First-principles data

Q: What does DFT (PBEsol) give for the monoclinic In<sub>2</sub>Ga<sub>3</sub>N<sub>3</sub>As<sub>2</sub>(010) surface (space group Cm) (film 5.4 angstroms in thickness)?
A: The surface EA is 4.5 eV.

Q: What does r2SCAN+rVV10 give for the rhombohedral GeSbTe<sub>3</sub>(0001) surface (space group R-3) (3 Te termination above Ge, from the bulk band edges)?
A: The surface EA is 4.4 eV.

Task: estimate the r2SCAN+rVV10 result for the tetragonal AgIn<sub>5</sub>Te<sub>8</sub>(103) surface (space group P-42m) (half a plane of AgIn termination above 2 Te, from the bulk band edges).
Answer: surface EA 4.4 eV

Q: What does HSE12s+SOC give for a sheet of Sn3S3Se2Te (space group Cm) (2 layers) (remark: doubtful)?
A: The surface EA is 5.8 eV.

Task: estimate the DFT (r2SCAN) result for the (001) surface of YRuO4 (space group P21/c) (ending in O over Y, from the bulk band edges).
Answer: surface EA 4.5 eV

Q: What does mBEEF give for the tetragonal CsRbOsO<sub>4</sub>(100) surface (space group I-4) (film 6.6 angstroms in thickness)?
A: The surface EA is 2.4 eV.

Q: What does DFT (r2SCAN) give for the (100) surface of Pr2Ta2O7Cl2 (space group C2/m) (ending in Cl (out of OCl) over Pr, O (out of OCl) and O, from the bulk band edges) (remark: 4f levels left out)?
A: The surface EA is 4.4 eV.

Task: estimate the EV93 result for a (11-20) film of LiCrSe2 (about 7 Å thick ({110} on the underlying cubic axes), with Cu for the outermost Li).
Answer: EA 4.4 eV